| compound | space group | functional | result |
|---|---|---|---|
| V2GaC | P63/mmc | r2SCAN | cell volume 94.16 Å³; number of formula units Z 2 |
| WMo$_{6}$ | C2/m, #12 | PBE | cell volume 221.4 Å³; number of formula units Z 2; volume per atom 15.81 Å³ |
| ThZr(CN$_{2}$)N$_{2}$ | P3m1, #156 | r2SCAN | cell volume 102.1 Å³; number of atoms in the cell 7; volume per atom 14.59 Å³ |
| Mg$_{2}$SiGeP$_{4}$ | I-4, #82 | PBEsol | cell volume 340.9 Å³; number of atoms in the cell 16 |
| WNb$_{3}$ | P4/mmm, #123 | PBEsol | cell volume 67.75 Å³; number of formula units Z 1 |
| TiVO$_{4}$ | C2/m, #12 | r2SCAN+U | cell volume (24 atoms) 281.8 Å³; volume per atom 11.74 Å³ |
| kesterite Ag$_{2}$ZnSiS$_{4}$ | - | PBEsol | cell volume 322.5 Å³; number of formula units Z 2 |
| beta-Y$_{2}$NCl$_{3}$ | C2/m, #12 | r2SCAN | cell volume (Z = 4) 552.2 Å³; volume per atom 23.01 Å³ |
| Sc$_{2}$Hf$_{2}$Zr | R-3m, #166 | r2SCAN | cell volume (hexagonal axes, Z = 3) 350.7 Å³ |
| TaInP₂O₈ | C2/m | PBEsol | cell volume 376.3 Å³; number of atoms in the cell 24 |
| V2Pt3 | I4/mmm | PBEsol | cell volume (Z = 2) 140.3 Å³ |
| Li₄Rb₃KTe₄ | Amm2 | HSE06 | cell volume 765.2 Å³; number of formula units Z 2; volume per atom 31.89 Å³ |
| 4Hc-tantalum(IV) selenide | - | r2SCAN+D3(BJ) | cell volume (12 atoms) 264.3 Å³ |
| Pb$_{2}$ZrSnO$_{6}$ | I4mm, #107 | PBE | cell volume 291.0 Å³; number of atoms in the cell 20; volume per atom 14.55 Å³ |
| Mg6Rh | Cmcm | r2SCAN | cell volume 565.0 Å³; number of formula units Z 4; volume per atom 20.18 Å³ |
| NaB$_{15}$ | Imma, #74 | AM05 | cell volume 498.6 Å³; number of atoms in the cell 64; volume per atom 7.790 Å³ |
| wurtzite cadmium(II) selenide | - | PET-OMat-S (machine-learned potential) | cell volume (Z = 2) 119.6 Å³ |
| Ta$_{4}$AlC$_{3}$ MAX phase | - | MS2 | cell volume 201.9 Å³; number of atoms in the cell 16 |
| V$_{3}$Cr$_{2}$Ru | P4/mmm, #123 | PET-OMat-S (machine-learned potential) | cell volume (6 atoms) 76.52 Å³ |
| Li$_{4}$AgAuF$_{10}$ | Amm2, #38 | PBE | cell volume (Z = 2) 479.7 Å³ |
| RbKW$_{2}$O$_{6}$ | Fm-3m, #225 | r2SCAN | cell volume 491.6 Å³; number of formula units Z 4 |
| barium imide (BaNH) | Ibam, #72 | r2SCAN+rVV10 | cell volume (Z = 8) 432.7 Å³ |
| LiSrH$_{2}$F | P4mm, #99 | r2SCAN | cell volume 165.3 Å³; number of formula units Z 3 |
| Ni$_{2}$ZrGe$_{2}$ | I4/mmm, #139 | PBEsol | cell volume (10 atoms) 144.3 Å³ |